Computed values

formula & symmetry & method & remark & magnetic moment per formula unit [μB] \\
\hline
La$_2$CdIn$_5$ & I4/mmm, No. 139 & r2SCAN+rVV10 & - & 0.00 \\
LiLaS$_2$ & R-3m, No. 166 & r2SCAN meta-GGA & - & 0.00 \\
CsPdPb & P2$_1$/m, No. 11 & DFT (PBEsol) & - & 0.00 \\
CuIn & P6/mmm, No. 191 & r2SCAN+rVV10 & - & 0.00 \\
EuGd$_2$S$_4$ & I-42d, No. 122 & PBE+U & - & 21.0 \\
Mn$_2$Te$_2$Se & R-3m, No. 166 & r2SCAN+rVV10 & - & 8.0 \\
BaCuCrTe$_3$ & P2$_1$/m, No. 11 & DFT (PBEsol) & other calculations of this phase find no net moment & 2.94 \\
MoTeSe & P-3m1, No. 164 & r2SCAN+rVV10 & - & 0.00 \\
BaPtGa & P213 & r2SCAN+rVV10 & - & 0.00 \\
SiAs$_2$O$_7$ & P6$_3$/m, No. 176 & HSE06 hybrid DFT & - & 0.00 \\
Mn(SeO3)2 & P21/c & r2SCAN+U & - & 3.00 \\
BiGaO$_3$ & Pcca, No. 54 & r2SCAN meta-GGA & - & 0.00 \\
TiBiMn2O6 & R3 & DFT (PBE) & another spin order may be lower & 1.0 \\
Sr$_4$CaO$_5$ & R-3m, No. 166 & r2SCAN meta-GGA & - & 0.00 \\
LiEuP & P6$_3$/mmc, No. 194 & r2SCAN+rVV10 & - & 7.00 \\
Cu$_2$Ta$_3$S$_6$ & Cm, No. 8 & DFT (PBE) & - & 0.00 \\